Q: What does HSE06+D3(BJ) give for dehydroxylated pyrophyllite (Al<sub>2</sub>Si<sub>4</sub>O<sub>11</sub>) in #2?
A: The calculated band gap is 6.18 eV.

Task: estimate the r2SCAN result for tetragonal LaTiPO in #129.
Answer: unscreened plasma energy of free electrons 2.88 eV, least unscreened plasma energy over polarisations 0.46 eV, lowest plasmon 5.13 eV, interband onset 0.37 eV, sunlight absorbed by an opaque piece 69 % and daylight through a 10 nm film 72 %

Q: What does r2SCAN give for Ba6Ge2O in P21/c?
A: The mean Bader basin volume (Ba) is 34.4 Å³, the mean Bader basin volume (Ge) is 53.4 Å³ and the mean Bader basin volume (O) is 17.5 Å³.

Q: What does r2SCAN give for the (101) facet of tetragonal BaCr<sub>2</sub>As<sub>2</sub> (barium chromium arsenide) in #139 (half a layer of Ba termination above Cr)?
A: The moment within spheres of topmost atoms (Cr) is 3.31 μB.

Q: What does r2SCAN give for tetragonal SrNi<sub>4</sub>Ge<sub>4</sub> (strontium nickel germanide) in #87?
A: The unscreened plasma energy of free electrons is 2.21 eV, the least unscreened plasma energy over polarisations is 1.98 eV, the lowest plasmon is 14.90 eV, the sunlight absorbed by an opaque piece is 47 %, the daylight through a 10 nm film is 19 % and the width of hyperbolic range is 0.00 eV.

Task: estimate the r2SCAN result for hexagonal scandium monoselenide in #194.
Answer: nearest neighbours (Sc–Se) 2.76 Å

Task: estimate the r2SCAN result for BaUZrO6 in P-31c.
Answer: field gradient Vzz (Zr) 3.85 ×10²¹ V/m², field gradient's asymmetry (Zr) 0.00, quadrupole coupling size (Zr) 16.4 MHz, highest NQR line (Zr) 4.92 MHz, field gradient Vzz (O) 1.04 ×10²¹ V/m² and field gradient's asymmetry (O) 0.52

Task: estimate the r2SCAN result for tetragonal Cu<sub>2</sub>HgMnSe<sub>4</sub> (copper mercury manganese selenide) in #121.
Answer: resistivity times mean free path along worst axis 37.9 ×10⁻¹⁶ Ω m² and spin polarisation of current 100 %

Task: estimate the LDA result for hexagonal titanium monoarsenide in #194 (under an applied pressure of 2.5 GPa).
Answer: density of states within about 0.2 eV of the Fermi level 0.397 states/eV per atom

Task: estimate the r2SCAN result for monoclinic Li<sub>3</sub>Mg<sub>2</sub>OsO<sub>6</sub> (lithium magnesium osmium oxide) in #12.
Answer: formation energy -2.20 eV/atom

Q: What does HSE06 give for Mg2Nb2VO8 in C2/c?
A: The calculated least direct gap is 2.00 eV.

Task: estimate the r2SCAN+rVV10 result for amorphous 96.4ZrO<sub>2</sub>·3.6Ta<sub>2</sub>O<sub>5</sub> (remark: a learned potential made the glass).
Answer: density 5.775 g/cm³, Young's modulus 129.469 GPa, mean coordination of the cations 6.604, mean bond length 2.130 Å and formation energy -3.605 eV/atom